Simulation summary

[r2SCAN] Sm3MnAlS7 (space group P6_3) (remark: 4f levels left out; 4f moments left out): gap slope with pressure = -16.5 meV/GPa, calculated gap slope with log volume = 1.05 eV, calculated least direct gap slope with log volume = 1.18 eV, log moment slope with log volume = 0.16, hydrostatic bulk modulus = 63.8 GPa
[r²SCAN+rVV10] PtC4O2N2H10Cl2 (space group P-1): gap slope with pressure = -131 meV/GPa, calculated gap slope with log volume = 1.87 eV, calculated least direct gap slope with log volume = 1.83 eV, hydrostatic bulk modulus = 14.2 GPa
[r2SCAN] BaSn(SO4)2 (space group P-3): gap slope with pressure = 27.2 meV/GPa, calculated gap slope with log volume = -0.66 eV, calculated least direct gap slope with log volume = -0.04 eV, hydrostatic bulk modulus = 24.4 GPa
[r²SCAN+rVV10] Ge4Se9 (space group Pca2_1): gap slope with pressure = -109 meV/GPa, calculated gap slope with log volume = 1.31 eV, calculated least direct gap slope with log volume = 1.31 eV, hydrostatic bulk modulus = 12.0 GPa